| Compound | Space group | Theory | Conventional cell volume (8 atoms) [Å³] |
|---|---|---|---|
| monoclinic ordered In₀.₂₅Ga₀.₇₅As | Pm, no. 6 | HSE06 | 194.1 |